formula; symmetry; functional; result
orthorhombic MgIn3Ga2O8; Imm2; r2SCAN-L; "unit cell volume 348.1 Å³; number of atoms in the cell 28; volume per atom 12.43 Å³"
orthorhombic Ba5Nb5O17; Immm; PBEsol; "conventional cell volume 773.3 Å³; number of atoms in the cell 54; volume per atom 14.32 Å³"
cubic Ag4I3Cl; Pm-3m; PBE; unit cell volume (8 atoms) 221.5 Å³
tetragonal Hf2NbCN2; I4mm; PBEsol; volume of the unit cell (Z = 2) 135.8 Å³